Q: What does r2SCAN give for Ni5Te4 [I4/m]?
A: The logarithmic volume derivative of the magnetic moment is 9.76 and the incompressibility K is 72.1 GPa.

Q: What does r2SCAN give for FeBe₅ [#216]?
A: The logarithmic volume derivative of the magnetic moment is 1.06 and the incompressibility K is 127 GPa.

Task: estimate the r2SCAN result for Co₄NiIr₃ [#12].
Answer: logarithmic volume derivative of the magnetic moment 0.79 and incompressibility K 235 GPa

Q: What does r2SCAN give for Ta₃W₂Cr [#65]?
A: The logarithmic volume derivative of the magnetic moment is 7.40 and the incompressibility K is 212 GPa.

Q: What does r2SCAN give for CaAg₂IrF₈ [#10]?
A: The logarithmic volume derivative of the magnetic moment is 0.05 and the incompressibility K is 44.9 GPa.

Task: estimate the r2SCAN+U result for Sr3Fe2O7 [I4/mmm].
Answer: logarithmic volume derivative of the magnetic moment 0.19 and incompressibility K 138 GPa

Q: What does r2SCAN give for Fe₁₄GaGe [#65]?
A: The logarithmic volume derivative of the magnetic moment is 0.63 and the incompressibility K is 163 GPa.

Q: What does r2SCAN give for Ti₅Ni₄Ir [#123]?
A: The logarithmic volume derivative of the magnetic moment is 3.83 and the incompressibility K is 170 GPa.

Q: What does r2SCAN give for Ba₂DyCu₃O₇ [#47] (remark: 4f moments left out)?
A: The logarithmic volume derivative of the magnetic moment is 0.66 and the incompressibility K is 122 GPa.

Task: estimate the r2SCAN result for V2GaN [P63/mmc].
Answer: logarithmic volume derivative of the magnetic moment 6.41 and incompressibility K 148 GPa

Task: estimate the r2SCAN result for Nb₂Co₄P₃ [#189].
Answer: logarithmic volume derivative of the magnetic moment 0.91 and incompressibility K 244 GPa

Q: What does r2SCAN give for Sc₉Hf₂Zr [#123]?
A: The logarithmic volume derivative of the magnetic moment is 0.74 and the incompressibility K is 63.6 GPa.

Task: estimate the r2SCAN result for Sr₃Ru₂O₉ [#2].
Answer: logarithmic volume derivative of the magnetic moment 0.01 and incompressibility K 33.1 GPa

Task: estimate the r2SCAN result for VPt₁₂Ga₃ [#123].
Answer: logarithmic volume derivative of the magnetic moment 2.17 and incompressibility K 242 GPa

Task: estimate the r2SCAN result for BaSr₃Ga [#12].
Answer: logarithmic volume derivative of the magnetic moment 0.70 and incompressibility K 15.3 GPa

Task: estimate the r2SCAN result for Y₃Pd [#62].
Answer: logarithmic volume derivative of the magnetic moment 1.26 and incompressibility K 53.2 GPa